| compound | symmetry | case | theory | remark | result |
|---|---|---|---|---|---|
| Na2AgPdBr6 | P1 | - | DFT-HSE06 | - | max abs(m) in Pd atomic spheres 0.60 μ_B; max abs(m) in Br atomic spheres 0.10 μ_B |
| GdKP$_4$O$_{12}$ | P2$_1$, No. 4 | - | DFT-r2SCAN | - | Pugh's ductility index (B/G) 1.38; longitudinal wave velocity 5.43 km s⁻¹; shear wave velocity 3.30 km s⁻¹; average acoustic velocity 3.64 km s⁻¹; Debye temperature θ$_D$ 457 K; minimum lattice contribution to the thermal conductivity 1.2 W/(m K) |
| Ga2O(PO4) | P-1 | at 300 K | DFT-r2SCAN | - | lattice thermal conductivity (k$_L$) 2.9 W/(m K); κ$_{lat}$ without phonon-isotope scattering 2.9 W/(m K); κ$_{ph}$ with boundary scattering for 100 nm grains 2.4 W/(m K); phonon thermal diffusivity 1.1 mm²/s; isochoric heat capacity Cv 2.65 MJ/(m³ K); anharmonic phonon line width in % of frequency (heat-capacity-weighted average) 3.5 |
| TiMnMgS$_4$ | Imma, No. 74 | at 300 kelvin | DFT-r2SCAN | metallic, and in good metals electrons carry most of the heat; the lattice part leaves out scattering by electrons, so may be too high | κ$_L$ along a 3.0 W/(m K); b-axis lattice thermal conductivity 2.5 W/(m K); κ$_L$ along c 2.6 W/(m K) |
| SrLaAl3O7 | Cmm2 | at 600 K | DFT-r2SCAN | - | a-axis κ$_{ph}$ within one 100 nm crystallite 1.9 W/(m K); grain-interior phonon thermal conductivity parallel to b at 100 nm grain size 2.0 W/(m K); c-axis lattice thermal conductivity of a single 100 nm grain 1.4 W/(m K) |
| PdMnTi$_2$Sb$_2$ | R3m, No. 160 | - | r2SCAN with spin–orbit coupling | - | orbital moment of Pd for c-axis magnetisation 0.004 μ_B; m$_{orb}$(Pd) for M ∥ a 0.001 μ_B |
| Al$_4$Ga$_2$O$_9$ | P$\bar{3}$c1, No. 165 | at 600 kelvin | DFT-r2SCAN | - | wavenumber below which modes carry 50% of the heat in a polycrystal with 100 nm grains 114 cm-1; wavenumber below which modes carry 90% of the heat in a polycrystal with 100 nm grains 388 cm-1 |
| MoTa$_2$(100) surface | C2/m, No. 12 | 8.0 Å thick film | DFT-r2SCAN | - | E$_{vac}$ − E$_F$ 3.93 eV |
| SmAsO4 | I41/a | at 600 K | DFT-r2SCAN | - | wavenumber below which modes carry 50% of the heat in a polycrystal with 100 nm grains 85 cm-1; wavenumber below which modes carry 90% of the heat in a polycrystal with 100 nm grains 261 cm-1 |
| Ag$_2$ScY | P4/mmm, No. 123 | - | DFT-r2SCAN | - | density of states at the Fermi level 0.61 per eV per atom |
| 12H-CdI$_2$ | P$\bar{3}$m1, No. 164 | two-dimensional structure, number of layers: 2 | HSE06+D3 | - | cleaving energy 0.14 J m-2 |
| MgZr2C | P63/mmc | - | AM05+SOC | - | DOS within ~0.2 eV of E$_F$ 0.774 states/eV per atom |
| In₂GaAlAsSb₃ | Cm | - | DFT-r2SCAN | - | electron band mass 0.04 m_e |
| Sn$_2$Pd$_4$LaBa | P$\bar{6}$m2, No. 187 | - | DFT-r2SCAN | - | bulk modulus 66 GPa |
| Ti$_2$ZrO | Cmmm, No. 65 | Ti–Zr antisite pair, charge: 0 | DFT-r2SCAN | - | formation energy of a close antisite pair 0.54 eV |
| Ga$_2$SrSe$_2$S$_2$ | Cccm, No. 66 | p-type conduction | r2SCAN with spin–orbit coupling | - | thermopower at 600 K for a doping level of 1e+18 cm⁻³ 650 uV/K; thermopower at 600 K for a doping level of 1e+19 cm⁻³ 452 uV/K; thermopower at 600 K for a doping level of 1e+20 cm⁻³ 257 uV/K; thermopower at 600 K for a doping level of 1e+21 cm⁻³ 94 uV/K |
| BaCuBr3 | P21/c | - | r2SCAN+rVV10 | - | theoretical energy band gap 2.85 eV |
| C$_{16}$H$_{16}$Cl$_2$O$_2$Sn | Cc, No. 9 | - | r2SCAN+rVV10 | - | average net Bader charge per Sn atom 1.83 e; average net Bader charge per H atom 0.05 e; average net Bader charge per C atom 0.02 e; average net Bader charge per O atom -1.28 e; average net Bader charge per Cl atom -0.22 e |
| PtFeBiO$_6$ | P$\bar{3}$1c, No. 163 | at 600 kelvin | r2SCAN+U | - | 100 × F$_{cubic}$/F$_{harmonic}$ at classical thermal displacements 22; Γ$_{4ph}$ as a percentage of Γ$_{total}$ for heat-carrying phonons 6; Wigner coherence term as a percentage of total κ$_L$ 7 |
| ScLuO$_2$ | R$\bar{3}$m, No. 166 | - | DFT-r2SCAN | - | elastic shear modulus 60.3 GPa; modulus of elasticity 157 GPa; negative ratio of transverse to axial strain 0.30; density ρ 6.60 g cm⁻³; incompressibility K 127 GPa; universal elastic anisotropy index 0.35 |
| Ga$_2$MgSrSi | Imm2, No. 44 | - | DFT-r2SCAN | - | unscreened free-carrier plasma energy ħω_p 3.19 eV; lowest principal unscreened plasma frequency 2.67 eV; lowest bulk plasmon energy 13.01 eV; solar-weighted absorptance of an optically thick sample 46 %; VLT (10 nm film) 19 %; hyperbolic bandwidth 0.00 eV |
| chalcopyrite NaPN$_2$ | I$\bar{4}$2d, No. 122 | CB electrons | r2SCAN with spin–orbit coupling | - | thermopower at room temperature for a doping level of 1e+18 cm⁻³ -484 uV/K; thermopower at room temperature for a doping level of 1e+19 cm⁻³ -289 uV/K; thermopower at room temperature for a doping level of 1e+20 cm⁻³ -116 uV/K; thermopower at room temperature for a doping level of 1e+21 cm⁻³ -31 uV/K |
| Zn$_6$Ba$_3$Si$_4$TeO$_{20}$ | C2/m, No. 12 | p-type conduction | HSE06 with spin–orbit coupling | - | thermopower at 600 K for a doping level of 1e+18 cm⁻³ 720 uV/K; thermopower at 600 K for a doping level of 1e+19 cm⁻³ 521 uV/K; thermopower at 600 K for a doping level of 1e+20 cm⁻³ 323 uV/K; thermopower at 600 K for a doping level of 1e+21 cm⁻³ 124 uV/K |
| Fe$_4$La$_2$Ba$_6$O$_{15}$ | Cc, No. 9 | - | r2SCAN+U | - | volume per atom 16.2 A^3/atom |